TiO (space group R-3) / r²SCAN / cell volume V (hexagonal axes, Z = 18) 382.3 Å³ / volume per atom 10.62 Å³
VRe8 (space group I4/mmm) / PET-OMAD-S (machine-learned potential) / cell volume (Z = 2) 260.4 Å³